DFT results

crystal, symmetry, system, theory, remark, result
TiSe5, Cmcm, electrons, r2SCAN + spin-orbit coupling, "The undoped crystal's own electrons and holes change the coefficient by 10 μV/K or more up to 10¹⁹ per cm³ at 300 K, up to 10²⁰ at 600 K and up to 10²⁰ at 900 K, and the second set's often at heavier doping and lower temperature too. Those values hang on the gap, and on giving electrons and holes the same relaxation time. r2SCAN usually makes a gap too narrow", thermopower at 900 K for a doping level of 1e+19 cm⁻³ -16 μV/K; thermopower at 900 K for a doping level of 1e+20 cm⁻³ -128 μV/K; thermopower at 900 K for a doping level of 1e+21 cm⁻³ -116 μV/K
CaGa2O4 (calcium gallate), Pna21, hole-type charge carriers, r2SCAN + spin-orbit coupling, "The holes are so heavy that they may hop rather than move in bands, which the calculation assumes", thermopower at 900 K for a doping level of 1e+18 cm⁻³ 856 μV/K; thermopower at 900 K for a doping level of 1e+19 cm⁻³ 658 μV/K; thermopower at 900 K for a doping level of 1e+20 cm⁻³ 459 μV/K; thermopower at 900 K for a doping level of 1e+21 cm⁻³ 261 μV/K
As1 Cd1 Ge1 P1, Cc, hole-type charge carriers, r2SCAN + spin-orbit coupling, "The undoped crystal's own electrons and holes change the coefficient by 10 μV/K or more up to 10¹⁸ per cm³ at 900 K, and the second set's often at heavier doping and lower temperature too. Those values hang on the gap, and on giving electrons and holes the same relaxation time. r2SCAN usually makes a gap too narrow. HSE06 gives these bands a gap of 1.06 eV", thermopower at 900 K for a doping level of 1e+18 cm⁻³ 395 μV/K; thermopower at 900 K for a doping level of 1e+19 cm⁻³ 425 μV/K; thermopower at 900 K for a doping level of 1e+20 cm⁻³ 252 μV/K; thermopower at 900 K for a doping level of 1e+21 cm⁻³ 118 μV/K
Cd2 Se3 Zn1, Imm2, n-type carriers, r2SCAN + spin-orbit coupling, -, thermopower at 900 K for a doping level of 1e+18 cm⁻³ -360 μV/K; thermopower at 900 K for a doping level of 1e+19 cm⁻³ -178 μV/K; thermopower at 900 K for a doping level of 1e+20 cm⁻³ -62 μV/K
Sr6CaZr(BO3)6, R-3, electrons, r2SCAN + spin-orbit coupling, "The electrons are so heavy that they may hop rather than move in bands, which the calculation assumes", thermopower at 900 K for a doping level of 1e+18 cm⁻³ -793 μV/K; thermopower at 900 K for a doping level of 1e+19 cm⁻³ -594 μV/K; thermopower at 900 K for a doping level of 1e+20 cm⁻³ -396 μV/K; thermopower at 900 K for a doping level of 1e+21 cm⁻³ -194 μV/K
Br1 Mo1 S1, F-43m, hole-type charge carriers, r2SCAN + spin-orbit coupling, "The undoped crystal's own electrons and holes change the coefficient by 10 μV/K or more up to 10¹⁸ per cm³ at 600 K and up to 10²⁰ at 900 K, and the second set's often at heavier doping and lower temperature too. Those values, of which some even have their sign reversed, hang on the gap, and on giving electrons and holes the same relaxation time. r2SCAN usually makes a gap too narrow. HSE06 gives these bands a gap of 1.72 eV; The holes are so heavy that they may hop rather than move in bands, which the calculation assumes", thermopower at 900 K for a doping level of 1e+18 cm⁻³ -584 μV/K; thermopower at 900 K for a doping level of 1e+19 cm⁻³ 42 μV/K; thermopower at 900 K for a doping level of 1e+20 cm⁻³ 437 μV/K; thermopower at 900 K for a doping level of 1e+21 cm⁻³ 250 μV/K
wurtzite beryllium sulfide, P63mc, n-type carriers, r2SCAN + spin-orbit coupling, -, thermopower at 900 K for a doping level of 1e+18 cm⁻³ -610 μV/K; thermopower at 900 K for a doping level of 1e+19 cm⁻³ -413 μV/K; thermopower at 900 K for a doping level of 1e+20 cm⁻³ -231 μV/K; thermopower at 900 K for a doping level of 1e+21 cm⁻³ -143 μV/K
Au1 K2 P1, Cmcm, n-type carriers, HSE06 + spin-orbit coupling, -, thermopower at 900 K for a doping level of 1e+18 cm⁻³ -539 μV/K; thermopower at 900 K for a doping level of 1e+19 cm⁻³ -343 μV/K; thermopower at 900 K for a doping level of 1e+20 cm⁻³ -169 μV/K; thermopower at 900 K for a doping level of 1e+21 cm⁻³ -71 μV/K
Au1 La1 Sb2, P4/nmm, n-type carriers, HSE06 + spin-orbit coupling, -, thermopower at 900 K for a doping level of 1e+21 cm⁻³ -13 μV/K
Ca5 Ge1 Se6, C2/m, hole-type charge carriers, r2SCAN + spin-orbit coupling, -, thermopower at 900 K for a doping level of 1e+18 cm⁻³ 771 μV/K; thermopower at 900 K for a doping level of 1e+19 cm⁻³ 573 μV/K; thermopower at 900 K for a doping level of 1e+20 cm⁻³ 375 μV/K; thermopower at 900 K for a doping level of 1e+21 cm⁻³ 176 μV/K
BiSiF7, P21, electrons, r2SCAN + spin-orbit coupling, "The electrons are so heavy that they may hop rather than move in bands, which the calculation assumes", thermopower at 900 K for a doping level of 1e+18 cm⁻³ -803 μV/K; thermopower at 900 K for a doping level of 1e+19 cm⁻³ -605 μV/K; thermopower at 900 K for a doping level of 1e+20 cm⁻³ -406 μV/K; thermopower at 900 K for a doping level of 1e+21 cm⁻³ -205 μV/K
Al1 Ba2 H7, C2/c, hole-type charge carriers, r2SCAN + spin-orbit coupling, -, thermopower at 900 K for a doping level of 1e+18 cm⁻³ 764 μV/K; thermopower at 900 K for a doping level of 1e+19 cm⁻³ 566 μV/K; thermopower at 900 K for a doping level of 1e+20 cm⁻³ 367 μV/K; thermopower at 900 K for a doping level of 1e+21 cm⁻³ 168 μV/K
Bi2S3 (bismuth sulfide), R-3m, hole-type charge carriers, r2SCAN + spin-orbit coupling, "The undoped crystal's own electrons and holes change the coefficient by 10 μV/K or more up to 10¹⁹ per cm³ at 600 K and up to 10²⁰ at 900 K, and the second set's often at heavier doping and lower temperature too. Those values, of which some even have their sign reversed, hang on the gap, and on giving electrons and holes the same relaxation time. r2SCAN usually makes a gap too narrow. HSE06 gives these bands a gap of 0.61 eV", thermopower at 900 K for a doping level of 1e+18 cm⁻³ -68 μV/K; thermopower at 900 K for a doping level of 1e+19 cm⁻³ 149 μV/K; thermopower at 900 K for a doping level of 1e+20 cm⁻³ 345 μV/K; thermopower at 900 K for a doping level of 1e+21 cm⁻³ 177 μV/K
Ba2 Cu5 S6 Y1, C2/m, hole-type charge carriers, r2SCAN + spin-orbit coupling, "The undoped crystal's own electrons and holes change the coefficient by 10 μV/K or more up to 10¹⁸ per cm³ at 900 K, and the second set's often at heavier doping and lower temperature too. Those values hang on the gap, and on giving electrons and holes the same relaxation time. r2SCAN usually makes a gap too narrow. HSE06 gives these bands a gap of 1.83 eV", thermopower at 900 K for a doping level of 1e+18 cm⁻³ 557 μV/K; thermopower at 900 K for a doping level of 1e+19 cm⁻³ 501 μV/K; thermopower at 900 K for a doping level of 1e+20 cm⁻³ 309 μV/K; thermopower at 900 K for a doping level of 1e+21 cm⁻³ 142 μV/K
BaGa2O4, Cmc21, electrons, r2SCAN + spin-orbit coupling, -, thermopower at 900 K for a doping level of 1e+18 cm⁻³ -512 μV/K; thermopower at 900 K for a doping level of 1e+19 cm⁻³ -316 μV/K; thermopower at 900 K for a doping level of 1e+20 cm⁻³ -139 μV/K
Ge3 Se1 Te2, C2/m, hole-type charge carriers, r2SCAN + spin-orbit coupling, "The undoped crystal's own electrons and holes change the coefficient by 10 μV/K or more up to 10¹⁸ per cm³ at 300 K, up to 10¹⁹ at 600 K and up to 10²⁰ at 900 K, and the second set's often at heavier doping and lower temperature too. Those values hang on the gap, and on giving electrons and holes the same relaxation time. r2SCAN usually makes a gap too narrow. HSE06 gives these bands a gap of 0.31 eV", thermopower at 900 K for a doping level of 1e+18 cm⁻³ 59 μV/K; thermopower at 900 K for a doping level of 1e+19 cm⁻³ 102 μV/K; thermopower at 900 K for a doping level of 1e+20 cm⁻³ 193 μV/K; thermopower at 900 K for a doping level of 1e+21 cm⁻³ 93 μV/K
CaBO2(OH), P21/c, holes, r2SCAN + spin-orbit coupling, -, thermopower at 900 K for a doping level of 1e+18 cm⁻³ 824 μV/K; thermopower at 900 K for a doping level of 1e+19 cm⁻³ 626 μV/K; thermopower at 900 K for a doping level of 1e+20 cm⁻³ 427 μV/K; thermopower at 900 K for a doping level of 1e+21 cm⁻³ 228 μV/K
Cu2ZnGeSe4, I-4, electrons, r2SCAN + spin-orbit coupling, "The undoped crystal's own electrons and holes change the coefficient by 10 μV/K or more up to 10¹⁸ per cm³ at 600 K and up to 10¹⁹ at 900 K, and the second set's often at heavier doping and lower temperature too. Those values hang on the gap, and on giving electrons and holes the same relaxation time. r2SCAN usually makes a gap too narrow. HSE06 gives these bands a gap of 0.99 eV", thermopower at 900 K for a doping level of 1e+18 cm⁻³ -143 μV/K; thermopower at 900 K for a doping level of 1e+19 cm⁻³ -216 μV/K; thermopower at 900 K for a doping level of 1e+20 cm⁻³ -169 μV/K
Ba1 Nb1 O6 Sr1 Y1, P-1, hole-type charge carriers, r2SCAN + spin-orbit coupling, -, thermopower at 900 K for a doping level of 1e+18 cm⁻³ 887 μV/K; thermopower at 900 K for a doping level of 1e+19 cm⁻³ 688 μV/K; thermopower at 900 K for a doping level of 1e+20 cm⁻³ 490 μV/K; thermopower at 900 K for a doping level of 1e+21 cm⁻³ 292 μV/K
olivine LiInGeO4, -, hole-type charge carriers, HSE06 + spin-orbit coupling, -, thermopower at 900 K for a doping level of 1e+18 cm⁻³ 829 μV/K; thermopower at 900 K for a doping level of 1e+19 cm⁻³ 631 μV/K; thermopower at 900 K for a doping level of 1e+20 cm⁻³ 433 μV/K; thermopower at 900 K for a doping level of 1e+21 cm⁻³ 240 μV/K
Mg2ZnCrN4, I-42m, holes, HSE06 + spin-orbit coupling, -, thermopower at 900 K for a doping level of 1e+18 cm⁻³ 828 μV/K; thermopower at 900 K for a doping level of 1e+19 cm⁻³ 630 μV/K; thermopower at 900 K for a doping level of 1e+20 cm⁻³ 432 μV/K; thermopower at 900 K for a doping level of 1e+21 cm⁻³ 235 μV/K
C1 Ga1 Sc3, Pm-3m, hole-type charge carriers, r2SCAN + spin-orbit coupling, "The undoped crystal's own electrons and holes change the coefficient by 10 μV/K or more up to 10²⁰ per cm³ at 300 K, up to 10²⁰ at 600 K and up to 10²¹ at 900 K, and the second set's often at heavier doping and lower temperature too. Those values, of which some even have their sign reversed, hang on the overlap, and on giving electrons and holes the same relaxation time. r2SCAN can close a real gap. HSE06 gives these bands no gap", thermopower at 900 K for a doping level of 1e+18 cm⁻³ -10 μV/K; thermopower at 900 K for a doping level of 1e+19 cm⁻³ -8 μV/K; thermopower at 900 K for a doping level of 1e+20 cm⁻³ 10 μV/K; thermopower at 900 K for a doping level of 1e+21 cm⁻³ 110 μV/K
As2 P6 Sr5, C2/m, n-type carriers, HSE06 + spin-orbit coupling, -, thermopower at 900 K for a doping level of 1e+18 cm⁻³ -689 μV/K; thermopower at 900 K for a doping level of 1e+19 cm⁻³ -491 μV/K; thermopower at 900 K for a doping level of 1e+20 cm⁻³ -298 μV/K; thermopower at 900 K for a doping level of 1e+21 cm⁻³ -117 μV/K
Al2 S4 Sn1, Cccm, n-type carriers, HSE06 + spin-orbit coupling, -, thermopower at 900 K for a doping level of 1e+18 cm⁻³ -669 μV/K; thermopower at 900 K for a doping level of 1e+19 cm⁻³ -471 μV/K; thermopower at 900 K for a doping level of 1e+20 cm⁻³ -281 μV/K; thermopower at 900 K for a doping level of 1e+21 cm⁻³ -136 μV/K